With DFT (r2SCAN), we obtain for Cu₂GaAsSe₄ [#121] a nearest neighbours (Cu–Se) of 2.40 Å, a nearest neighbours (Ga–Se) of 2.44 Å and a nearest neighbours (As–Se) of 2.63 Å.
Calculations on K₃FeCl₅ [#97] with r2SCAN+U+rVV10 yield a nearest neighbours (Fe–Cl) of 2.30 Å and a nearest neighbours (K–Cl) of 3.05 Å.
Calculations on Ga₂Te₂IBr [#8] with r2SCAN+rVV10 yield a nearest neighbours (Ga–Br) of 2.31 Å, a nearest neighbours (Ga–I) of 2.51 Å and a nearest neighbours (Ga–Te) of 2.65 Å.
Calculations on RbAcZnTe₃ [#11] with r2SCAN+rVV10 yield a nearest neighbours (Zn–Te) of 2.61 Å, a nearest neighbours (Ac–Te) of 3.29 Å and a nearest neighbours (Rb–Te) of 3.64 Å.
Calculations on Pt₄CuGa [#12] with DFT (r2SCAN) yield a nearest neighbours (Pt–Cu) of 2.62 Å and a nearest neighbours (Pt–Ga) of 2.62 Å.
Calculations on Mn₂RhCu [#25] with DFT (r2SCAN) yield a nearest neighbours (Mn–Rh) of 2.58 Å and a nearest neighbours (Mn–Cu) of 2.59 Å.
Calculations on Li₃Mg₂PuO₆ [#12] with DFT (r2SCAN) yield a nearest neighbours (Li–O) of 2.07 Å, a nearest neighbours (Mg–O) of 2.09 Å and a nearest neighbours (Pu–O) of 2.09 Å.
With r2SCAN+rVV10, we obtain for C₈H₅BrCl₃N₃ [#11] a nearest neighbours (C–H) of 1.08 Å, a nearest neighbours (C–N) of 1.32 Å, a nearest neighbours (N–N) of 1.34 Å, a nearest neighbours (C–C) of 1.37 Å, a nearest neighbours (C–Cl) of 1.77 Å and a nearest neighbours (C–Br) of 1.86 Å.
With r2SCAN+rVV10, we obtain for antifluorite sodium selenide a nearest neighbours (Na–Se) of 2.92 Å.
Calculations on ScRhZn₂ [#139] with DFT (r2SCAN) yield a nearest neighbours (Sc–Rh) of 2.74 Å and a nearest neighbours (Zn–Zn) of 2.74 Å.
With DFT (r2SCAN), we obtain for CrCoP [P-62m] a nearest neighbours (Co–P) of 2.21 Å and a nearest neighbours (Cr–P) of 2.40 Å.
With r2SCAN+rVV10, we obtain for TlYCdCl₆ [#163] a nearest neighbours (Cd–Cl) of 2.63 Å, a nearest neighbours (Y–Cl) of 2.64 Å and a nearest neighbours (Tl–Cl) of 3.16 Å.
With DFT (r2SCAN), we obtain for Sc2PdSi3 [Cm] a nearest neighbours (Pd–Si) of 2.40 Å, a nearest neighbours (Si–Si) of 2.46 Å and a nearest neighbours (Sc–Si) of 2.81 Å.
With DFT (r2SCAN), we obtain for La₃Ag₆In₅ [#71] a nearest neighbours (Ag–In) of 2.78 Å and a nearest neighbours (La–Ag) of 3.31 Å.
Calculations on K3HBrCl [P21/m] with r2SCAN+rVV10 yield a nearest neighbours (K–H) of 2.67 Å, a nearest neighbours (K–Cl) of 3.11 Å and a nearest neighbours (K–Br) of 3.29 Å.
With DFT (r2SCAN), we obtain for Rb₃AuF₇ [#127] a nearest neighbours (Au–F) of 1.91 Å and a nearest neighbours (Rb–F) of 2.74 Å.
Calculations on BaHf₂N₃ [#71] with DFT (r2SCAN) yield a nearest neighbours (Hf–N) of 2.08 Å and a nearest neighbours (Ba–N) of 2.90 Å.
Calculations on Ag₂PdAuCl₈ [#2] with r2SCAN+rVV10 yield a nearest neighbours (Pd–Cl) of 2.30 Å, a nearest neighbours (Au–Cl) of 2.31 Å and a nearest neighbours (Ag–Cl) of 2.53 Å.
Calculations on Zr₃VRu₄ [#123] with DFT (r2SCAN) yield a nearest neighbours (V–Ru) of 2.68 Å and a nearest neighbours (Zr–Ru) of 2.79 Å.
Calculations on SrUI6 [C2/c] with r2SCAN+rVV10 yield a nearest neighbours (U–I) of 3.00 Å and a nearest neighbours (Sr–I) of 3.24 Å.
Calculations on Nb₄VRh₅ [#123] with DFT (r2SCAN) yield a nearest neighbours (V–Rh) of 2.59 Å and a nearest neighbours (Nb–Rh) of 2.78 Å.
With r2SCAN+rVV10, we obtain for SrCd₂Sb₂ [#164] a nearest neighbours (Cd–Sb) of 2.88 Å and a nearest neighbours (Sr–Sb) of 3.36 Å.
With DFT (r2SCAN), we obtain for Ba2Pt2Au [Immm] a nearest neighbours (Pt–Pt) of 2.81 Å, a nearest neighbours (Pt–Au) of 2.83 Å and a nearest neighbours (Ba–Pt) of 3.23 Å.
Calculations on Rb₃CrBr₆ [#167] with r2SCAN+U+rVV10 yield a nearest neighbours (Cr–Br) of 2.54 Å and a nearest neighbours (Rb–Br) of 3.39 Å.